Task: estimate the MS-PBEl result for phosphorus on the sulfur site (site 1 of 5) in W₂V₂S₅Se₃ in No. 156 (20% P).
Answer: mean density of states in a window of roughly ±0.4 eV centred on EF 0.257 states/eV per atom, spin polarization P close to the Fermi level 6.57 %, cell spin magnetic moment 1.192 μB and maximum site-projected spin moment 1.019 μB

Task: estimate the r2SCAN result for a neutral La vacancy in La2AgSi3 in P-6m2 (24-atom cell).
Answer: mean density of states in a window of roughly ±0.4 eV centred on EF 0.549 states/eV per atom

Q: What does PBEsol give for a neutral tungsten vacancy defect in Nb₆WRh in No. 139 (32-atom cell)?
A: The mean density of states in a window of roughly ±0.4 eV centred on EF is 0.876 states/eV per atom.

Q: What does r2SCAN+rVV10 give for Mn₂Au₃Al in No. 99?
A: The mean density of states in a window of roughly ±0.4 eV centred on EF is 0.294 states/eV per atom, the spin polarization P close to the Fermi level is -6.50 % and the maximum site-projected spin moment is 4.287 μB.

Q: What does PBEsol+SOC give for LaLuCo₂Si₂ in No. 74?
A: The mean density of states in a window of roughly ±0.4 eV centred on EF is 0.698 states/eV per atom.

Q: What does optB88-vdW give for ScHfTe₄ in No. 10?
A: The mean density of states in a window of roughly ±0.4 eV centred on EF is 0.403 states/eV per atom.

Task: estimate the HSE06 result for a neutral silicon vacancy defect in dimagnesium silicide (Mg₂Si) in No. 129 (24-atom cell) (remark: doubtful).
Answer: mean density of states in a window of roughly ±0.4 eV centred on EF 0.185 states/eV per atom

Task: estimate the PBEsol result for Mo substituting for Rh (4-fold site) in MnRh5Se8 in I-4m2 (1 in 10) (remark: doubtful).
Answer: mean density of states in a window of roughly ±0.4 eV centred on EF 0.533 states/eV per atom, spin polarization P close to the Fermi level -9.28 %, cell spin magnetic moment 5.183 μB and maximum site-projected spin moment 3.386 μB

Task: estimate the HSE06 result for Mn5Fe2Ni7 in P4/mmm.
Answer: mean density of states in a window of roughly ±0.4 eV centred on EF 0.166 states/eV per atom, spin polarization P close to the Fermi level 39.36 % and maximum site-projected spin moment 4.004 μB

Q: What does r2SCAN-L give for a neutral Al vacancy (next to 6 Al, 2 Cu and 2 Pt) in Pt3Cu2Al10 in I4/mmm (30-atom cell)?
A: The mean density of states in a window of roughly ±0.4 eV centred on EF is 0.373 states/eV per atom.

Q: What does r2SCAN give for a neutral Hf-on-Mg antisite (site 1 of 2) in Mg3Hf2TaN6 in C2/m (36-atom cell)?
A: The mean density of states in a window of roughly ±0.4 eV centred on EF is 0.142 states/eV per atom.

Task: estimate the MS0 result for CrNi₄ in No. 87 (remark: doubtful: a missing or small moment may come from starting with too little spin, or none).
Answer: mean density of states in a window of roughly ±0.4 eV centred on EF 1.242 states/eV per atom